Simulation summary

crystal  space group  theory  average electron effective mass [m0]
CaMgS2  P4/mmm  DFT (PBEsol)  0.34